Calculated properties

With HISS, we obtain for Be4MgSe4Te (Imm2) a unit-cell volume of 393.3 Å³ and a number of formula units Z of 2.

With r2SCAN, we obtain for Au3B2 (R-3c) a unit cell volume (hexagonal axes, 30 atoms) of 412.5 Å³.